* Al2Hg3Mg2Li2S9 in Cm, monoclinic, P_S: the study of a defect (r²SCAN+rVV10, along one configuration coordinate) room-temperature linewidth of the acceptor emission band 0.44 eV, Huang–Rhys parameter S of the defect center 16.9